| crystal | symmetry | method | electronic mean free path ℓ at T = 300 K calculated with r²SCAN [nm] |
|---|---|---|---|
| Ni3B | Pnma | phonons alone in r²SCAN, at 300 K | 6.6 |
| Al<sub>4</sub>CuSc | I4/mmm, No. 139 | phonons alone in r²SCAN, at 300 K | 18.7 |
| Sn<sub>6</sub>Ba<sub>2</sub>Li | P-3m1, No. 164 | phonons alone in r²SCAN, at 300 K | 4.2 |
| ZnCu<sub>2</sub>Zr | Fm-3m, No. 225 | phonons alone in r²SCAN, at 300 K | 7.8 |